orthorhombic Mg₃GaAs₃ [Pnma, no. 62] by r²SCAN => conduction-band density-of-states effective mass 0.61 m_e, NC (300 K) 1.2e+19 cm^-3, ΔE to next CB 0.00 eV, effective mass (holes) 0.45 m_e, hole density-of-states effective mass 1.1 m_e, 300 K effective density of valence-band states NV 2.8e+19 cm^-3
RbLi3Ta4O12 [Im-3] by r²SCAN => conduction-band density-of-states effective mass 0.81 m_e, NC (300 K) 1.8e+19 cm^-3, ΔE to next CB 0.00 eV, effective mass (holes) 6.5 m_e, hole density-of-states effective mass 29 m_e, 300 K effective density of valence-band states NV 3.8e+21 cm^-3
orthorhombic Cs₃ScBi₂ [Ibam, no. 72] by r²SCAN+rVV10 => conduction-band density-of-states effective mass 0.39 m_e, NC (300 K) 6.1e+18 cm^-3, ΔE to next CB 0.39 eV, effective mass (holes) 0.64 m_e, hole density-of-states effective mass 1.1 m_e, 300 K effective density of valence-band states NV 2.9e+19 cm^-3
tetragonal Sr₂CrNpO₆ [I4/m, no. 87] by r²SCAN+U => conduction-band density-of-states effective mass 13 m_e, NC (300 K) 1.2e+21 cm^-3, energy distance to the next-lowest conduction band with the same spin orientation 0.01 eV, effective mass (holes) 24 m_e, hole density-of-states effective mass 13 m_e, 300 K effective density of valence-band states NV 1.2e+21 cm^-3
monoclinic Cs₂GeS₃ [C2/m, no. 12] by r²SCAN+rVV10 => conduction-band density-of-states effective mass 2.2 m_e, NC (300 K) 8.1e+19 cm^-3, ΔE to next CB 0.45 eV, effective mass (holes) 3.6 m_e, hole density-of-states effective mass 3.5 m_e, 300 K effective density of valence-band states NV 1.6e+20 cm^-3
tetragonal CsKCaCl₄ [I4mm, no. 107] by r²SCAN+rVV10 => conduction-band density-of-states effective mass 0.46 m_e, NC (300 K) 7.9e+18 cm^-3, ΔE to next CB 0.29 eV, effective mass (holes) 7.0 m_e, hole density-of-states effective mass 8.2 m_e, 300 K effective density of valence-band states NV 5.9e+20 cm^-3
monoclinic Cs₂ZrBr₄F₂ [C2/m, no. 12] by r²SCAN+rVV10 => conduction-band density-of-states effective mass 9.7 m_e, NC (300 K) 7.6e+20 cm^-3, ΔE to next CB 0.89 eV, effective mass (holes) 2.7 m_e, hole density-of-states effective mass 3.2 m_e, 300 K effective density of valence-band states NV 1.4e+20 cm^-3
Cs2KTlF6 [Fm-3m] by r²SCAN => conduction-band density-of-states effective mass 0.84 m_e, NC (300 K) 1.9e+19 cm^-3, ΔE to next CB 3.71 eV, effective mass (holes) 3.7 m_e, hole density-of-states effective mass 20 m_e, 300 K effective density of valence-band states NV 2.2e+21 cm^-3
monoclinic C₁₄H₁₀AgN₅O₃S₂ [P2/c, no. 13] by r²SCAN+rVV10 => conduction-band density-of-states effective mass 4.2 m_e, NC (300 K) 2.2e+20 cm^-3, ΔE to next CB 0.00 eV, effective mass (holes) 13 m_e, hole density-of-states effective mass 8.1 m_e, 300 K effective density of valence-band states NV 5.8e+20 cm^-3
NaCrHfO4 [Imma] by r²SCAN+U => conduction-band density-of-states effective mass 2.2 m_e, NC (300 K) 8.4e+19 cm^-3, energy distance to the next-lowest conduction band with the same spin orientation 0.00 eV, effective mass (holes) 7.0 m_e, hole density-of-states effective mass 8.3 m_e, 300 K effective density of valence-band states NV 6e+20 cm^-3
trigonal LaUMoO₆ [P3̄1c, no. 163] by r²SCAN+U => conduction-band density-of-states effective mass 25 m_e, NC (300 K) 3.1e+21 cm^-3, energy distance to the next-lowest conduction band with the same spin orientation 0.00 eV, effective mass (holes) 9.2 m_e, hole density-of-states effective mass 9.3 m_e, 300 K effective density of valence-band states NV 7.1e+20 cm^-3
monoclinic Ca₆PoSe₅ [C2/m, no. 12] by r²SCAN+rVV10 => conduction-band density-of-states effective mass 1.0 m_e, NC (300 K) 2.5e+19 cm^-3, ΔE to next CB 0.60 eV, effective mass (holes) 0.67 m_e, hole density-of-states effective mass 0.72 m_e, 300 K effective density of valence-band states NV 1.5e+19 cm^-3
K2Hg(BrO3)2(NO3)2 [Pnnm] by r²SCAN => conduction-band density-of-states effective mass 1.5 m_e, NC (300 K) 4.7e+19 cm^-3, ΔE to next CB 0.01 eV, effective mass (holes) 19 m_e, hole density-of-states effective mass 17 m_e, 300 K effective density of valence-band states NV 1.7e+21 cm^-3
Co₃Al₂Si₃O₁₂ garnet by r²SCAN+U => conduction-band density-of-states effective mass 32 m_e, NC (300 K) 4.5e+21 cm^-3, energy distance to the next-lowest conduction band with the same spin orientation 0.00 eV, effective mass (holes) 2.1 m_e, hole density-of-states effective mass 2.0 m_e, 300 K effective density of valence-band states NV 7.1e+19 cm^-3
trigonal Eu₃P₆O₆N₈ [P3̄, no. 147] by r²SCAN => conduction-band density-of-states effective mass 0.53 m_e, NC (300 K) 9.8e+18 cm^-3, energy distance to the next-lowest conduction band with the same spin orientation 0.56 eV, energy separation to the opposite-spin conduction band minimum 0.42 eV, hole density-of-states effective mass 19 m_e, 300 K effective density of valence-band states NV 2.1e+21 cm^-3
HP-Bi₂O₃ by r²SCAN => conduction-band density-of-states effective mass 0.34 m_e, NC (300 K) 4.9e+18 cm^-3, ΔE to next CB 0.32 eV, effective mass (holes) 1.9 m_e, hole density-of-states effective mass 2.7 m_e, 300 K effective density of valence-band states NV 1.1e+20 cm^-3